Simulation summary

NbPd5 in Cmmm
functional: DFT-r2SCAN
Nb-4d N(E_F) per eV per Nb atom: 1.14
Pd-4d N(E_F) per eV per Pd atom: 0.29

YSc2Al2 in P4/mbm
functional: DFT-r2SCAN
real part of the relative permittivity at 633 nm: -3.0
imaginary part of the dielectric constant at a wavelength of 633 nm: 11

ScPd2Ga/N-terminated diamond(001) interface
functional: r2SCAN with HSE06 band edges
remark: this method failed its lab check
n-type Schottky barrier: 3.30 eV
p-type Schottky barrier: 1.99 eV

Ba3MnO6Sb2 in P-3m1, at 3 GPa
functional: PBEsol+SOC
total magnetic moment per atom: 0.4 μB/atom

NP3Sr6 in R-3, at 600 K
functional: r2SCAN+rVV10
phonon frequency below which 50% of the heat is carried for a grain size of 100 nm: 38 cm-1
phonon frequency below which 90% of the heat is carried for a grain size of 100 nm: 97 cm-1

Ge3Nd2Pt in Pmm2
functional: DFT-r2SCAN
mean energy for a set of vacant lattice sites: 1.12 eV

ordered K0.5Na0.5VO3 in C2/c
functional: DFT-r2SCAN
principal EFG component V_zz at the K site: -1.38 ×10²¹ V/m²
EFG asymmetry parameter η at the K site: 0.90
modulus of the potassium nuclear quadrupole coupling e²Qq/h: 2.01 MHz
K NQR frequency ν_NQR (highest line): 1.13 MHz
principal EFG component V_zz at the Na site: 0.36 ×10²¹ V/m²
EFG asymmetry parameter η at the Na site: 0.53

ordered Ta0.1Nb0.9 in P4/mmm
functional: DFT-r2SCAN
average Bader volume per Ta atom: 19.0 Å³
average Bader volume per Nb atom: 17.9 Å³

OsTlO3 in R-3, (11-20) surface, 10.9 Å film
functional: DFT-HSE06
remark: doubtful: the gap is so narrow that the bands may be crossed or inverted
calculated bandgap: 0.0 eV

Tl3Cu2Cl4F2 in I4/mmm
functional: DFT-r2SCAN
calculated E_g^SOC: 0.00 eV

LuSn2 in Cmcm
functional: DFT-r2SCAN
interband ε_2 at 0.5 eV: 71
interband ε_2 at 0.75 eV: 54
interband ε_2 at 1 eV: 39
interband ε_2 at 1.25 eV: 27
interband ε_2 at 1.5 eV: 26
interband ε_2 at 2 eV: 20

Sb4Zr5 in P6_3/mcm
functional: DFT-r2SCAN
Zr-4d N(E_F) per eV per Zr atom: 1.01
Sb-5s N(E_F) per eV per Sb atom: 0.019
Sb-5p N(E_F) per eV per Sb atom: 0.17